crystal, symmetry, theory, result
tetragonal PdTiO4, I41md, r²SCAN, electron effective mass for density of states calculations 1.5 m_e; effective density of states at the conduction band edge at 300 K 4.6e+19 per cm³; energy of the next conduction band above the lowest one 0.21 eV; hole mass 2.1 m_e; hole DOS effective mass 3.2 m_e; valence-band effective DOS at 300 K 1.4e+20 per cm³
ZnSiSb2, I-42d, r2SCAN+rVV10, electron effective mass for density of states calculations 0.85 m_e; effective density of states at the conduction band edge at 300 K 2e+19 per cm³; energy of the next conduction band above the lowest one 0.00 eV; hole mass 0.27 m_e; hole DOS effective mass 0.37 m_e; valence-band effective DOS at 300 K 5.6e+18 per cm³
rhombohedral KZn(BH4)3, R3, r²SCAN, electron effective mass for density of states calculations 1.7 m_e; effective density of states at the conduction band edge at 300 K 5.8e+19 per cm³; energy of the next conduction band above the lowest one 0.18 eV; hole mass 2.6 m_e; hole DOS effective mass 5.2 m_e; valence-band effective DOS at 300 K 3e+20 per cm³
CmBO3, Pnma, r²SCAN, electron effective mass for density of states calculations 12 m_e; effective density of states at the conduction band edge at 300 K 1e+21 per cm³; splitting between the lowest CB and the next like-spin CB 0.00 eV; hole mass 1.3 m_e; hole DOS effective mass 1.9 m_e; valence-band effective DOS at 300 K 6.5e+19 per cm³
rhombohedral K4La3YS8, R-3m, r2SCAN+rVV10, electron effective mass for density of states calculations 0.74 m_e; effective density of states at the conduction band edge at 300 K 1.6e+19 per cm³; energy of the next conduction band above the lowest one 0.06 eV; hole mass 1.4 m_e; hole DOS effective mass 2.4 m_e; valence-band effective DOS at 300 K 9.2e+19 per cm³
orthorhombic LiAgCuCl4, Imma, r²SCAN, electron effective mass for density of states calculations 1.2 m_e; effective density of states at the conduction band edge at 300 K 3.1e+19 per cm³; splitting between the lowest CB and the next like-spin CB 0.09 eV; hole mass 3.1 m_e; hole DOS effective mass 6.3 m_e; valence-band effective DOS at 300 K 4e+20 per cm³
trigonal Ac2AsH2I, P-3m1, r²SCAN, electron effective mass for density of states calculations 2.1 m_e; effective density of states at the conduction band edge at 300 K 7.4e+19 per cm³; energy of the next conduction band above the lowest one 0.60 eV; hole mass 0.52 m_e; hole DOS effective mass 1.3 m_e; valence-band effective DOS at 300 K 3.6e+19 per cm³
monoclinic C18H8N2, P21/c, r2SCAN+rVV10, electron effective mass for density of states calculations 7.1 m_e; effective density of states at the conduction band edge at 300 K 4.7e+20 per cm³; energy of the next conduction band above the lowest one 0.00 eV; hole mass 7.9 m_e; hole DOS effective mass 9.7 m_e; valence-band effective DOS at 300 K 7.6e+20 per cm³